Simulation summary

crystal & space group & theory & result \\
\hline
UCs₂Cl₇ & C2/c, no. 15 & r2SCAN+U & modulus of the U atomic spin moment with SO coupling 0.99 μB; spin contribution to the total magnetic moment with SOC 0.92 μB per formula unit \\
Pu$_5$Pb$_3$ & I4/mcm, tetragonal & r²SCAN & modulus of the Pu atomic spin moment with SO coupling 5.15 μB; modulus of the Pb atomic spin moment with SO coupling 0.16 μB; spin contribution to the total magnetic moment with SOC 28.48 μB per formula unit \\
NiUS3 & Pnma & r²SCAN & modulus of the U atomic spin moment with SO coupling 1.78 μB; spin contribution to the total magnetic moment with SOC 1.88 μB per formula unit \\
Ta$_2$VRu & Fm$\bar{3}$m, cubic & r²SCAN & modulus of the V atomic spin moment with SO coupling 0.90 μB; spin contribution to the total magnetic moment with SOC 0.83 μB per formula unit \\
TiNiIrAl & F$\bar{4}$3m, cubic & r²SCAN & modulus of the Ni atomic spin moment with SO coupling 0.74 μB \\
UAuSi & P$\bar{6}$m2, hexagonal & r²SCAN & modulus of the U atomic spin moment with SO coupling 2.35 μB \\
Cs3TlMn2Br9 & P-3m1 & r2SCAN+U+rVV10 & modulus of the Tl atomic spin moment with SO coupling 0.16 μB; modulus of the Mn atomic spin moment with SO coupling 4.45 μB \\
Na$_2$AgSnCl$_8$ & P$\bar{1}$, triclinic & r2SCAN+rVV10 & modulus of the Ag atomic spin moment with SO coupling 0.37 μB \\
CuAcO₃ & Pm3̄m, no. 221 & r²SCAN & modulus of the Cu atomic spin moment with SO coupling 0.65 μB \\
Sc$_6$IrO$_{12}$ & R$\bar{3}$, rhombohedral & r²SCAN & modulus of the Ir atomic spin moment with SO coupling 1.11 μB \\
EuPaI$_6$ & C2/c, monoclinic & r2SCAN+rVV10 & modulus of the Eu atomic spin moment with SO coupling 6.83 μB; modulus of the Pa atomic spin moment with SO coupling 1.02 μB; spin contribution to the total magnetic moment with SOC 7.91 μB per formula unit \\
Ti$_6$RhPt$_5$ & C2/m, monoclinic & r²SCAN & modulus of the Ti atomic spin moment with SO coupling 0.56 μB \\
G-phase Hf$_6$Co$_7$Al$_{16}$ & - & r²SCAN & modulus of the Hf atomic spin moment with SO coupling 0.22 μB; spin contribution to the total magnetic moment with SOC 6.73 μB per formula unit \\
ScHfCr$_4$ & F222, orthorhombic & r²SCAN & modulus of the Cr atomic spin moment with SO coupling 2.88 μB \\
Rb$_3$Ce$_2$PuTe$_6$ & C2/m, monoclinic & r2SCAN+rVV10 & modulus of the Ce atomic spin moment with SO coupling 1.02 μB; modulus of the Pu atomic spin moment with SO coupling 4.79 μB; spin contribution to the total magnetic moment with SOC 2.87 μB per formula unit \\
Eu2RhSbO7 & Imma & r²SCAN & modulus of the Eu atomic spin moment with SO coupling 6.04 μB; modulus of the Rh atomic spin moment with SO coupling 0.21 μB; spin contribution to the total magnetic moment with SOC 11.96 μB per formula unit \\
SrMnNpO5 & P-1 & r2SCAN+U & modulus of the Mn atomic spin moment with SO coupling 3.92 μB; modulus of the Np atomic spin moment with SO coupling 1.13 μB; spin contribution to the total magnetic moment with SOC 5.93 μB per formula unit \\
CaUP$_2$ & R$\bar{3}$m, rhombohedral & r²SCAN & modulus of the U atomic spin moment with SO coupling 1.77 μB \\
TaVSe$_3$ & C2/m, monoclinic & r2SCAN+rVV10 & modulus of the V atomic spin moment with SO coupling 0.69 μB \\
Cm(OH)$_3$ & P6$_3$/m, hexagonal & r²SCAN & Cm spin moment magnitude (with SOC) 6.39 μB \\
Sc$_6$MnPt$_5$ & Immm, orthorhombic & r²SCAN & modulus of the Mn atomic spin moment with SO coupling 4.15 μB \\
Cu3Ir4O12 & Im-3 & r²SCAN & modulus of the Cu atomic spin moment with SO coupling 0.38 μB \\
MoCr2Ir5 & Fmm2 & r²SCAN & modulus of the Cr atomic spin moment with SO coupling 2.50 μB \\
K$_3$BiNi$_2$O$_6$ & C2/m, monoclinic & r2SCAN+U & modulus of the Ni atomic spin moment with SO coupling 1.71 μB \\
Pd$_{12}$CuAu$_6$ & R$\bar{3}$, rhombohedral & r²SCAN & modulus of the Pd atomic spin moment with SO coupling 0.14 μB; spin contribution to the total magnetic moment with SOC 1.65 μB per formula unit \\
Ta$_2$Co$_{12}$P$_7$ & P$\bar{6}$, hexagonal & r²SCAN & modulus of the Ta atomic spin moment with SO coupling 0.22 μB; spin contribution to the total magnetic moment with SOC 9.18 μB per formula unit \\
InTiTe$_2$ & P$\bar{3}$m1, trigonal & r2SCAN+rVV10 & modulus of the Ti atomic spin moment with SO coupling 0.75 μB; spin contribution to the total magnetic moment with SOC 0.80 μB per formula unit \\
BaCuNpS4 & P21/m & r²SCAN & modulus of the Np atomic spin moment with SO coupling 2.93 μB; spin contribution to the total magnetic moment with SOC 3.11 μB per formula unit \\
Cm2O2(SO4) & C2/c & r²SCAN & Cm spin moment magnitude (with SOC) 6.20 μB \\
MnNiPdAu & I$\bar{4}$m2, tetragonal & r²SCAN & modulus of the Mn atomic spin moment with SO coupling 4.06 μB; modulus of the Ni atomic spin moment with SO coupling 0.74 μB \\
Ti$_2$VW & F$\bar{4}$3m, cubic & r²SCAN & modulus of the V atomic spin moment with SO coupling 1.13 μB; modulus of the W atomic spin moment with SO coupling 0.43 μB; spin contribution to the total magnetic moment with SOC 2.39 μB per formula unit \\
double perovskite Sr$_2$ScReO$_6$ & - & r²SCAN & modulus of the Re atomic spin moment with SO coupling 0.80 μB \\